Computed values

InGaAlSb3 [Imm2] by r2SCAN+rVV10 → volume of the conventional unit cell (12 atoms) 368.0 Å³
Ba2Ga2SnGeSb6 [Pm] by r2SCAN → volume of the conventional unit cell (12 atoms) 395.0 Å³